Pt₂FeMg (P4/mmm) by DFT-PBEsol (remark: other calculations of this phase find no net moment) => magnetic moment 3.45 μB per formula unit
Ga₃Fe₅ (Cmmm) by DFT-PBEsol => magnetic moment 7.71 μB per formula unit
PuBaRbO₄ (I4mm) by r²SCAN+U => magnetic moment 0.00 μB per formula unit
Cs2Au3Se2Cl (R-3m) by DFT-PBE => magnetic moment 0.00 μB per formula unit
A15 IrNb₃ by HSEsol => magnetic moment 0.00 μB per formula unit
NiPdCo₃ (Cmcm) by LDA (VWN) (remark: another spin order may be lower) => magnetic moment 5.95 μB per formula unit
ReAg₂RbCl₈ (P1̄) by r²SCAN+rVV10 => magnetic moment 2.00 μB per formula unit
ZrOSe (P2₁3) by DFT-HSE06 => magnetic moment 0.00 μB per formula unit
PdCuCaF₆ (P4₂nm) by r²SCAN+U => magnetic moment 0.00 μB per formula unit
Ga₂BaTe₂Se₂ (Cccm) by r²SCAN+rVV10 => magnetic moment 0.00 μB per formula unit
Si2O3Cl2 (P321) by vdW-DF-cx => magnetic moment 0.00 μB per formula unit
CoLa₂Ba₂Te₂O₁₂ (R3̄) by DFT-PBEsol (remark: other calculations of this phase find no net moment) => magnetic moment 3.00 μB per formula unit
MnFe3N4 (Pmc21) by DFT-r2SCAN => magnetic moment 1.00 μB per formula unit
MoNi₂Sr₃O₉ (P6₃/mmc) by PBE+U (remark: another spin order may be lower) => magnetic moment 2.00 μB per formula unit
Zn₃HgO₄ (Pmn2₁) by DFT-HSE06 => magnetic moment 0.00 μB per formula unit
Pb2SnGeTe4 (Imma) by r²SCAN+rVV10 => magnetic moment 0.00 μB per formula unit
Ir₂Fe (Immm) by DFT-r2SCAN => magnetic moment 2.60 μB per formula unit
NiRe2O8 (P-3m1) by DFT-PBEsol => magnetic moment 2.00 μB per formula unit
silver metasilicate (P2₁2₁2₁) by DFT-r2SCAN => magnetic moment 0.00 μB per formula unit
PtFeB (Cm) by DFT-r2SCAN (remark: another spin order may be lower) => magnetic moment 2.72 μB per formula unit
ferric antimonate (Cmmm) by DFT (LDA) (remark: other calculations of this phase find no net moment) => magnetic moment 4.50 μB per formula unit
FeYGe (I4/mmm) by PBEsol+SOC => magnetic moment 0.22 μB per formula unit
Fe4P (Pm-3m) by LAK (remark: another spin order may be lower) => magnetic moment 10.85 μB per formula unit
CuMgAs2O7 (P21/c) by r²SCAN+U => magnetic moment 0.00 μB per formula unit
LiCoO2 (P-1) by DFT-r2SCAN => magnetic moment 0.00 μB per formula unit
IrLa₂CaO₆ (P1̄) by DFT-r2SCAN => magnetic moment 0.00 μB per formula unit
Ti3VCrN5 (R3m) by HSEsol (remark: another spin order may be lower) => magnetic moment 3.76 μB per formula unit
WSi2N4 (P-6m2) by DFT-r2SCAN => magnetic moment 0.00 μB per formula unit
Cd₄MgO₅ (P3m1) by DFT-r2SCAN => magnetic moment 0.00 μB per formula unit
Bi₃Rh₂Ca₃ (Cmcm) by r²SCAN+rVV10 => magnetic moment 0.00 μB per formula unit
Zr11SnN16 (Pm) by DFT-r2SCAN => magnetic moment 0.00 μB per formula unit
Bi2FePdO6 (P-1) by r²SCAN+U+rVV10 => magnetic moment 0.00 μB per formula unit